First-principles data

IrPdO2 (space group R-3m) by r2SCAN (remark: doubtful: two programs disagree under PBEsol) -> Ir-site bond length averaged over the 6 nearest neighbours 2.042 Å
Pd3IrTe6 (space group Cm) by PBEsol -> Ir-site bond length averaged over the 6 nearest neighbours 2.636 Å